Computed values

Formula & Space group & System & Functional & Total spin moment ms of the cell [Bohr magnetons] & Maximum spin magnetic moment on a single atom [Bohr magnetons] \\
\hline
ZnSiO3 & Ibam & Sb substituting for Si, 1 in 8 & DFT (LDA) & 1 & 0.362 \\